Simulation summary

| crystal | space group | system | functional | remark | result |
|---|---|---|---|---|---|
| MnPdSb2Ti2 | No. 160 | - | r²SCAN | - | electrons per atom (filled shells, Ti 3d) 2.9; band centre from the Fermi level (filled shells, Ti 3d) -1.68 eV; electrons per atom (filled shells, Mn 3d) 5.9; band centre from the Fermi level (filled shells, Mn 3d) -2.02 eV; electrons per atom (filled shells, Pd 4d) 9.3; band centre from the Fermi level (filled shells, Pd 4d) -4.38 eV |
| potassium thiogallate (KGaS2) | No. 15 | - | HSE06 | - | calculated least direct gap 3.78 eV; calculated band gap with spin-orbit coupling 3.78 eV; density 2.84 g/cm³; energy above competing phases -126 meV/atom |
| La3Zn3Ga8 | C2/m | - | r²SCAN | - | states at the Fermi level 0.34 per eV per atom |
| AuF6Pd | No. 14 | - | r2SCAN shifted to the HSE06 gap | - | refractive index at long wavelengths 2.24; electronic permittivity 5.01; refractive index at 589 nm 2.82; birefringence at long wavelengths 0.228; birefringence at 589 nm 0.701; onset of direct absorption at 1 per μm 2.30 eV |
| Cs5H4 | No. 164 | - | r2SCAN+rVV10 | - | barrier to sliding 0.06 meV/Å²; barrier to sliding, at the harder gap if there are two 0.06 meV/Å² |
| FMnO | No. 12 | 600 K | r2SCAN+U | - | lattice thermal conductivity within one 100 nm grain (a) 2.2 W/(m K); lattice thermal conductivity within one 100 nm grain (b) 7.2 W/(m K); lattice thermal conductivity within one 100 nm grain (c) 8.6 W/(m K) |
| Se2Te | No. 3 | - | r2SCAN+rVV10 shifted to the HSE06 gap | - | calculated onset above band gap 0.17 eV; onset of direct absorption at 10 per μm 1.35 eV; direct absorption at 589 nm 19 per μm; efficiency of an ideal solar cell 0.5 μm thick by direct absorption 24.5 % |
| CuF6GaK2 | No. 12 | - | SevenNet-l3i5 (machine-learned potential) | without LO-TO splitting | highest zone-center phonon frequency 546 cm⁻¹ |